Simulation summary

Q: What does r²SCAN give for Sc4CoPd2 [R-3m]?
A: The shear modulus G is 39.8 GPa, the elastic modulus is 104 GPa, the Poisson's coefficient ν is 0.31, the crystal density is 5.59 g/cc, the incompressibility K is 91.6 GPa and the universal anisotropic index is 0.64.

Task: estimate the r²SCAN result for elpasolite-type Rb2NaAlF6.
Answer: shear modulus G 30 GPa and elastic modulus 75 GPa